First-principles data

Task: estimate the GFN1-xTB (tight binding) result for rhombohedral C$_{6}$HfSi$_{5}$ [R3] (ε$_{biax}$ = -3% in the (0001) plane).
Answer: elastic strain energy 27.05 meV atom⁻¹ and mean in-plane normal stress in the tension-positive convention -12.35 GPa

Q: What does r2SCAN with spin–orbit coupling give for triclinic bichromate of potash?
A: The energy separation of the spin-split valence bands is 0.00 meV, the k-linear spin-splitting coefficient of the valence band is 0.00 eV Å, the SOC-induced conduction-band spin splitting is 0.00 meV and the conduction-band spin-splitting constant α is 0.00 eV Å.

Q: What does r2SCAN+rVV10 give for orthorhombic CrGeOS [Imm2]?
A: The N_3d(E$_{F}$) of Cr in states/(eV·Cr atom) is 0.78, the N_4s(E$_{F}$) of Ge in states/(eV·Ge atom) is 0.048, the N_4p(E$_{F}$) of Ge in states/(eV·Ge atom) is 0.23, the N_2p(E$_{F}$) of O in states/(eV·O atom) is 0.14 and the N_3p(E$_{F}$) of S in states/(eV·S atom) is 0.17.

Q: What does r2SCAN+U give for rhombohedral Ce$_{6}$O$_{12}$Pa [R$\bar{3}$]?
A: The mean atoms-in-molecules (AIM) charge on Ce is 2.19 e, the mean atoms-in-molecules (AIM) charge on Pa is 2.91 e and the mean atoms-in-molecules (AIM) charge on O is -1.34 e.

Q: What does DFT-r2SCAN give for In3Al4P4Sb3 [R3m]?
A: The a-axis lattice constant is 4.173 angstrom, the lattice parameter c is 72.97 angstrom, the crystal density is 4.262 g/cm³ and the ⟨d$_{NN}$⟩ is 2.523 angstrom.

Q: What does DFT-r2SCAN give for hexagonal IrMgSc [P$\bar{6}$2m]?
A: The mean atoms-in-molecules (AIM) charge on Sc is 1.59 e, the mean atoms-in-molecules (AIM) charge on Mg is 1.51 e and the mean atoms-in-molecules (AIM) charge on Ir is -3.10 e.

Task: estimate the r2SCAN with HSE06 band edges result for a silicon atom occupying a gallium lattice site in monoclinic Cu$_{2}$Ga$_{2}$S$_{3}$Se [C2] (under the most favorable growth conditions for the defect).
Answer: formation energy in the +1 charge state with the Fermi level at the valence band maximum -0.31 eV, formation energy in the 0 charge state with the Fermi level at the valence band maximum 1.60 eV and formation energy in the -1 charge state with the Fermi level at the valence band maximum 3.62 eV

Q: What does DFT-r2SCAN give for Y3Mg3CuAuZn [P-6, hexagonal]?
A: The density of states at the Fermi level with spin-orbit coupling is 0.78 per eV per atom.

Task: estimate the DFT-r2SCAN result for monoclinic As$_{3}$Cd$_{2}$PSi$_{2}$ [C2].
Answer: α$_{e}$ 0.137, polaron binding energy for electrons 4.2 meV, polaron-renormalized electron effective mass 0.14 m0, Fröhlich coupling constant α for holes 0.194, binding energy of the hole polaron 5.8 meV and hole effective mass including the polaron correction 0.22 m0

Q: What does phonons alone in r2SCAN, at 300 K give for tetragonal Be$_{2}$CoNi [P4/mmm] (spin-orbit: if heavy)?
A: The resistivity due to electron-phonon scattering at 300 K is 4.95 micro-ohm cm and the electron MFP at 300 K (r²SCAN, incl. SOC correction if any) is 19.6 nm.

Q: What does DFT-r2SCAN give for the (10$\bar{1}$0) hexagonal AsAuEu surface [P6$_{3}$/mmc] (half a plane of Eu termination above AuAs)?
A: The surface energy γ is 1.09 J m⁻².

Task: estimate the DFT-HSE06 result for rhombohedral MoO$_{6}$V$_{3}$ [R3] (remark: doubtful: it includes the strain energy of another functional's geometry).
Answer: E$_{f}$ -2.51 eV atom⁻¹

Q: What does r2SCAN+rVV10 give for La2NiP [Cmcm]?
A: The single-crystal elastic constant C44 is 23.2 GPa, the single-crystal elastic constant C55 is 53.8 GPa and the single-crystal elastic constant C66 is 15.1 GPa.

Q: What does DFT-r2SCAN give for rhombohedral AlLaNiPd [R3m]?
A: The E$_{f}$ is -0.68 eV atom⁻¹.

Task: estimate the DFT-r2SCAN result for orthorhombic B$_{4}$Ca$_{2}$IrRh$_{4}$ [Fmmm].
Answer: density of states at the Fermi level with spin-orbit coupling 0.36 per eV per atom and binding energy per atom relative to free atoms (SOC included) 5.83 eV atom⁻¹

Task: estimate the DFT-r2SCAN result for trigonal F$_{6}$PuRb$_{2}$ [P$\bar{3}$m1].
Answer: local magnetic moment on Pu 3.50 Bohr magnetons